[DFT (LDA)] CsCl-type cesium auride: unit cell volume (Z = 1) = 66.86 Å³
[r2SCAN+rVV10] Rb2PtS2 (Immm): unit cell volume (10 atoms) = 257.8 Å³, volume per atom = 25.78 Å³
[r2SCAN+rVV10] K2Tl12O7 (P-3): unit cell volume = 477.3 Å³, number of atoms in the cell = 21
[DFT-r2SCAN] delta-HAlO2 (Pmn2_1): unit cell volume (Z = 2) = 56.41 Å³